Calculations on Ba<sub>4</sub>BiAsO (Cmcm) with r2SCAN+rVV10 yield a mean net atomic charge of Ba from Bader analysis of 1.31 e, a mean net atomic charge of Bi from Bader analysis of -1.85 e, a mean net atomic charge of As from Bader analysis of -1.93 e and a mean net atomic charge of O from Bader analysis of -1.48 e.
With r2SCAN meta-GGA, we obtain for Pu<sub>2</sub>TcIn (P4/mmm) a mean net atomic charge of Pu from Bader analysis of 0.70 e, a mean net atomic charge of Tc from Bader analysis of -0.87 e and a mean net atomic charge of In from Bader analysis of -0.54 e.
Calculations on YAu<sub>3</sub>Al (P2<sub>1</sub>/m) with r2SCAN meta-GGA yield a mean net atomic charge of Y from Bader analysis of 1.84 e, a mean net atomic charge of Au from Bader analysis of -1.22 e and a mean net atomic charge of Al from Bader analysis of 1.82 e.
With r2SCAN meta-GGA, we obtain for CoPdAs (P4/nmm) a mean net atomic charge of Co from Bader analysis of 0.12 e, a mean net atomic charge of Pd from Bader analysis of -0.01 e and a mean net atomic charge of As from Bader analysis of -0.11 e.
With r2SCAN+rVV10, we obtain for (NH4)2HgCl4·H2O (Pbam) a mean net atomic charge of N from Bader analysis of -1.16 e, a mean net atomic charge of H from Bader analysis of 0.52 e, a mean net atomic charge of Hg from Bader analysis of 0.91 e, a mean net atomic charge of O from Bader analysis of -1.24 e and a mean net atomic charge of Cl from Bader analysis of -0.63 e.
With r2SCAN meta-GGA, we obtain for Sc<sub>6</sub>NiRu (I4/mmm) a mean net atomic charge of Sc from Bader analysis of 0.79 e, a mean net atomic charge of Ni from Bader analysis of -1.85 e and a mean net atomic charge of Ru from Bader analysis of -2.62 e.
With r2SCAN+U, we obtain for CaCuO<sub>2</sub> (P2<sub>1</sub>/m) a mean net atomic charge of Ca from Bader analysis of 1.55 e, a mean net atomic charge of Cu from Bader analysis of 1.07 e and a mean net atomic charge of O from Bader analysis of -1.31 e.
Calculations on Rh<sub>8</sub>Zn (I4/mmm) with r2SCAN meta-GGA yield a mean net atomic charge of Rh from Bader analysis of -0.06 e and a mean net atomic charge of Zn from Bader analysis of 0.49 e.
With r2SCAN+rVV10, we obtain for Y<sub>3</sub>In<sub>3</sub>HfSe<sub>8</sub> (R-3m) a mean net atomic charge of Y from Bader analysis of 1.93 e, a mean net atomic charge of In from Bader analysis of 0.68 e, a mean net atomic charge of Hf from Bader analysis of 2.10 e and a mean net atomic charge of Se from Bader analysis of -1.24 e.
Calculations on PtCu5Zn4 (C2/m) with r2SCAN meta-GGA yield a mean net atomic charge of Pt from Bader analysis of -0.94 e, a mean net atomic charge of Cu from Bader analysis of -0.04 e and a mean net atomic charge of Zn from Bader analysis of 0.28 e.
Calculations on Ba2Mg17 (R-3m) with r2SCAN meta-GGA yield a mean net atomic charge of Ba from Bader analysis of 1.06 e and a mean net atomic charge of Mg from Bader analysis of -0.12 e.
Calculations on Rb2CaZn2O4 (C2/m) with r2SCAN meta-GGA yield a mean net atomic charge of Rb from Bader analysis of 0.83 e, a mean net atomic charge of Ca from Bader analysis of 1.54 e, a mean net atomic charge of Zn from Bader analysis of 1.16 e and a mean net atomic charge of O from Bader analysis of -1.38 e.
With r2SCAN meta-GGA, we obtain for YAu2In4 (P21/m) a mean net atomic charge of Y from Bader analysis of 1.65 e, a mean net atomic charge of Au from Bader analysis of -1.30 e and a mean net atomic charge of In from Bader analysis of 0.24 e.
Calculations on Ba6RhPd3 (P21/c) with r2SCAN meta-GGA yield a mean net atomic charge of Ba from Bader analysis of 1.05 e, a mean net atomic charge of Rh from Bader analysis of -1.71 e and a mean net atomic charge of Pd from Bader analysis of -1.52 e.
Calculations on InZr<sub>4</sub>S<sub>8</sub> (F-43m) with r2SCAN meta-GGA yield a mean net atomic charge of In from Bader analysis of 1.32 e, a mean net atomic charge of Zr from Bader analysis of 2.03 e and a mean net atomic charge of S from Bader analysis of -1.18 e.
With r2SCAN meta-GGA, we obtain for La2Rh3Si (R-3m) a mean net atomic charge of La from Bader analysis of 1.31 e, a mean net atomic charge of Rh from Bader analysis of -0.86 e and a mean net atomic charge of Si from Bader analysis of -0.05 e.
Calculations on Ba<sub>8</sub>As<sub>3</sub>P<sub>2</sub> (P2/m) with r2SCAN+rVV10 yield a mean net atomic charge of Ba from Bader analysis of 1.24 e, a mean net atomic charge of As from Bader analysis of -1.88 e and a mean net atomic charge of P from Bader analysis of -1.93 e.
With r2SCAN+rVV10, we obtain for C14H18MgO (C2/c) a mean net atomic charge of Mg from Bader analysis of 1.74 e, a mean net atomic charge of H from Bader analysis of 0.04 e, a mean net atomic charge of C from Bader analysis of -0.09 e and a mean net atomic charge of O from Bader analysis of -1.18 e.
Calculations on Zr<sub>5</sub>Nb (P-62m) with r2SCAN meta-GGA yield a mean net atomic charge of Zr from Bader analysis of 0.31 e and a mean net atomic charge of Nb from Bader analysis of -1.53 e.
Calculations on La<sub>2</sub>YAs<sub>2</sub> (P4/mbm) with r2SCAN+rVV10 yield a mean net atomic charge of La from Bader analysis of 1.32 e, a mean net atomic charge of Y from Bader analysis of 0.95 e and a mean net atomic charge of As from Bader analysis of -1.79 e.
Calculations on LaRuAsN (P4/nmm) with r2SCAN meta-GGA yield a mean net atomic charge of La from Bader analysis of 1.80 e, a mean net atomic charge of Ru from Bader analysis of -0.32 e, a mean net atomic charge of As from Bader analysis of 0.19 e and a mean net atomic charge of N from Bader analysis of -1.66 e.
Calculations on SrBi<sub>2</sub>Cu<sub>2</sub>O<sub>4</sub>Te<sub>2</sub> (I4/mmm) with r2SCAN+rVV10 yield a mean net atomic charge of Sr from Bader analysis of 1.63 e, a mean net atomic charge of Bi from Bader analysis of 1.78 e, a mean net atomic charge of Cu from Bader analysis of 0.21 e, a mean net atomic charge of O from Bader analysis of -1.25 e and a mean net atomic charge of Te from Bader analysis of -0.30 e.
Calculations on LaAm<sub>3</sub>N<sub>4</sub> (Cmmm) with r2SCAN meta-GGA yield a mean net atomic charge of La from Bader analysis of 1.72 e, a mean net atomic charge of Am from Bader analysis of 1.65 e and a mean net atomic charge of N from Bader analysis of -1.67 e.
With r2SCAN+rVV10, we obtain for BaRhSb (P213) a mean net atomic charge of Ba from Bader analysis of 1.27 e, a mean net atomic charge of Rh from Bader analysis of -0.96 e and a mean net atomic charge of Sb from Bader analysis of -0.31 e.
With r2SCAN+rVV10, we obtain for NaScTe<sub>4</sub> (P4/nbm) a mean net atomic charge of Na from Bader analysis of 0.86 e, a mean net atomic charge of Sc from Bader analysis of 1.65 e and a mean net atomic charge of Te from Bader analysis of -0.63 e.
With r2SCAN+rVV10, we obtain for C<sub>2</sub>H<sub>9</sub>N<sub>4</sub>NaO<sub>3</sub>S (P-1) a mean net atomic charge of Na from Bader analysis of 0.89 e, a mean net atomic charge of C from Bader analysis of 0.52 e, a mean net atomic charge of O from Bader analysis of -1.26 e, a mean net atomic charge of N from Bader analysis of -0.46 e, a mean net atomic charge of H from Bader analysis of 0.43 e and a mean net atomic charge of S from Bader analysis of -0.18 e.
Calculations on NaDy(SO4)2·H2O (P3121) with r2SCAN meta-GGA yield a mean net atomic charge of Na from Bader analysis of 0.91 e, a mean net atomic charge of Dy from Bader analysis of 2.35 e, a mean net atomic charge of H from Bader analysis of 0.63 e, a mean net atomic charge of S from Bader analysis of 4.10 e and a mean net atomic charge of O from Bader analysis of -1.41 e.
Calculations on MoNiRh (Imm2) with r2SCAN meta-GGA yield a mean net atomic charge of Mo from Bader analysis of 0.76 e, a mean net atomic charge of Ni from Bader analysis of -0.19 e and a mean net atomic charge of Rh from Bader analysis of -0.57 e.
With r2SCAN meta-GGA, we obtain for rhombohedral AgBiSe2 (R-3m) a mean net atomic charge of Ag from Bader analysis of 0.41 e, a mean net atomic charge of Bi from Bader analysis of 1.11 e and a mean net atomic charge of Se from Bader analysis of -0.76 e.
With r2SCAN+rVV10, we obtain for K<sub>3</sub>ScP<sub>2</sub> (Ibam) a mean net atomic charge of K from Bader analysis of 0.75 e, a mean net atomic charge of Sc from Bader analysis of 1.65 e and a mean net atomic charge of P from Bader analysis of -1.95 e.
With r2SCAN meta-GGA, we obtain for CaAu<sub>6</sub>Zn<sub>3</sub> (P1) a mean net atomic charge of Ca from Bader analysis of 1.48 e, a mean net atomic charge of Au from Bader analysis of -0.49 e and a mean net atomic charge of Zn from Bader analysis of 0.48 e.
Calculations on Zr<sub>2</sub>CuGa<sub>2</sub> (C2/m) with r2SCAN meta-GGA yield a mean net atomic charge of Zr from Bader analysis of 1.40 e, a mean net atomic charge of Cu from Bader analysis of -0.78 e and a mean net atomic charge of Ga from Bader analysis of -1.00 e.